formula	space group	system	functional	remark	result
HfSSe/PdSe2 bilayer	-	-	r2SCAN+rVV10 with HSE06 band edges	-	electron barrier from the lower sheet into the upper -1.04 eV
Ba2AlTaO6	Fm-3m	electrons	HSE06 + SOC	-	highest power factor over relaxation time (with a coefficient of at least 100 microvolt per K, 300 K) 12 ×10¹⁰ W/(m K² s)
monoclinic CdCu2SSnTe3	Cm	Mg incorporated on the Cu sublattice (Mg_Cu)	r2SCAN+rVV10 with HSE06 band edges	-	transition level above valence band (+1/0) 0.71 eV; transition level below conduction band (+1/0) 0.02 eV
Rb2PtC2	P-3m1	holes	HSE06 + SOC	-	highest power factor over relaxation time (300 K) 66 ×10¹⁰ W/(m K² s); highest power factor over relaxation time (600 K) 92 ×10¹⁰ W/(m K² s); highest power factor over relaxation time (900 K) 110 ×10¹⁰ W/(m K² s)
tetragonal Ga3Pd4SbSr2	P-4m2	-	r2SCAN meta-GGA	-	mean Bader basin volume (Sr) 18.6 Å³; mean Bader basin volume (Pd) 23.3 Å³; mean Bader basin volume (Ga) 17.5 Å³; mean Bader basin volume (Sb) 24.9 Å³
tetragonal AgCoPd4	P4/mmm	-	r2SCAN meta-GGA	-	calculated band gap 0.00 eV
rhombohedral BBa2GaPd6	R-3m	-	r2SCAN meta-GGA	-	mean Bader basin volume (Ba) 24.3 Å³; mean Bader basin volume (Pd) 20.5 Å³; mean Bader basin volume (Ga) 16.4 Å³; mean Bader basin volume (B) 7.3 Å³
CuNb3O8	C2/c	-	DFT (PBEsol)	without LO-TO splitting	highest zone-center phonon frequency 828 cm-1
Zr4MnNi	I422	-	r2SCAN meta-GGA	-	log moment slope with log volume 1.96; hydrostatic bulk modulus 103 GPa
AlB2-type B2Sc	P6/mmm	single rhodium impurity atom	r2SCAN meta-GGA	it replaces Sc; with a chemical potential of -2.66 eV for the replaced atom	heat of solution from its element -0.76 eV
trigonal CSi5	P3m1	-	MACE-MPA-0 (machine-learned potential)	-	lowest optical phonon at the zone centre (negative if imaginary) 96.88 cm⁻¹
beta-Al3Y	-	(10-11) surface plane, Y-terminated, with Al beneath and, on the other side, YAl-terminated, with Y beneath	r2SCAN meta-GGA	-	mean surface energy 1.28 J/m²; mean tensile surface stress averaged over directions 0.9 N/m
rhombohedral Ga4LaNiPd2	R-3m	-	r2SCAN meta-GGA	-	electrons per atom (filled shells, La 5d) 2.1; band centre from the Fermi level (filled shells, La 5d) -2.07 eV; electrons per atom (filled shells, La 4f) 0.1; band centre from the Fermi level (filled shells, La 4f) -1.43 eV; electrons per atom (filled shells, Ni 3d) 8.9; band centre from the Fermi level (filled shells, Ni 3d) -2.00 eV
orthorhombic AlHf2Si2	Immm	-0.8% equibiaxial strain in (010)	r2SCAN meta-GGA	-	lattice constant a 3.815 Å; lattice constant b 5.605 Å; lattice constant c 7.693 Å; density 8.886 g/cm³; mean distance to the nearest neighbour 2.552 Å; shortest distance from Hf to its first shell of neighbours 2.755 Å
orthorhombic Ba5N6Si2	P212121	N self-interstitial (N_i), atomic chemical potentials pinned by the products of host decomposition	r2SCAN with HSE06 band edges	-	formation energy with Fermi level at valence band top (charge -3) 7.58 eV
cubic FeIrZr2	Fm-3m	-	r2SCAN meta-GGA	-	mean Bader charge (Zr) 1.53 e; mean Bader charge (Fe) -0.73 e; mean Bader charge (Ir) -2.33 e